Calculated properties

When orthorhombic NbCoNiSi2 (space group F222, orthorhombic) is calculated with GGA-PBEsol, the magnetization M is 0.06 μ_B/atom. We ran HISS on monoclinic CrAlSe3 (space group P21/m, monoclinic) and found that its magnetization M is 0.60 μ_B/atom. When orthorhombic Y3InAl (space group Cmcm, orthorhombic) is calculated with r2SCAN meta-GGA, the magnetization M is 0.01 μ_B/atom. We ran HSE06 hybrid DFT on orthorhombic dicalcium ferrite (Ca2Fe2O5) (space group Pnma, orthorhombic) (remark: in its own antiferromagnetic order) and found that its magnetization M is 0.00 μ_B/atom. We ran r2SCAN meta-GGA on rhombohedral FeRu3Si4 (space group R-3m, rhombohedral) and found that its magnetization M is 0.00 μ_B/atom. When TiNiPd2Pt2 (space group Pmc21) is calculated with r2SCAN meta-GGA, the magnetization M is 0.08 μ_B/atom. When tetragonal manganese distannide (MnSn2) (space group I4/mcm, tetragonal) (uniaxial strain ∥ [001]: +2.4%, transverse dimensions constant) is calculated with GGA-PBEsol, the magnetization M is 0.71 μ_B/atom. We ran r2SCAN meta-GGA on rhombohedral LuGaO3 (space group R-3, rhombohedral) and found that its magnetization M is 0.00 μ_B/atom. We ran r2SCAN+D4 on 1T-platinum(IV) selenide (space group P-3m1, trigonal) and found that its magnetization M is 0.00 μ_B/atom. When orthorhombic Co2NiPt (space group Pmm2, orthorhombic) is calculated with r2SCAN meta-GGA, the magnetization M is 1.27 μ_B/atom. When In4SbS8 (space group F-43m) is calculated with r2SCAN meta-GGA, the magnetization M is 0.00 μ_B/atom. When rhombohedral LiFe6Ge5 (space group R-3m, rhombohedral) is calculated with r2SCAN meta-GGA, the magnetization M is 0.02 μ_B/atom. When cubic Co5RhS8 (space group F-43m, cubic) is calculated with r2SCAN meta-GGA, the magnetization M is 0.00 μ_B/atom. We ran r2SCAN meta-GGA on HfMnIrAl (space group I-4m2) and found that its magnetization M is 0.00 μ_B/atom. When rhombohedral Ba3Ni2C6 (space group R-3m, rhombohedral) is calculated with r2SCAN+rVV10, the magnetization M is 0.00 μ_B/atom. We ran r2SCAN meta-GGA on rhombohedral Mg2Fe3Al (space group R-3m, rhombohedral) and found that its magnetization M is 1.20 μ_B/atom. When rhombohedral Mn3Ti3Se8 (space group R-3m, rhombohedral) is calculated with r2SCAN meta-GGA, the magnetization M is 0.00 μ_B/atom. When MgNi2Bi (space group P3) is calculated with r2SCAN+rVV10 (remark: the magnetic order is undecided), the magnetization M is 0.17 μ_B/atom. We ran optPBE-vdW on Co3Si2 (space group R-3m) and found that its magnetization M is 0.13 μ_B/atom. We ran r2SCAN meta-GGA on triclinic YTi4N5 (space group P-1, triclinic) and found that its magnetization M is 0.00 μ_B/atom. When tetragonal Ca2PdF6 (space group P42/mnm, tetragonal) is calculated with r2SCAN meta-GGA, the magnetization M is 0.00 μ_B/atom. We ran GGA-PBEsol on cubic Sr2LuFeO6 (space group Fm-3m, cubic) ((001) plane strained biaxially by +1%) (remark: not the ground state) and found that its magnetization M is 0.30 μ_B/atom. We ran r2SCAN meta-GGA on cubic MoMnFe2 (space group F-43m, cubic) and found that its magnetization M is 1.48 μ_B/atom. We ran r2SCAN+rVV10 on B2O3 (space group I213) and found that its magnetization M is 0.00 μ_B/atom.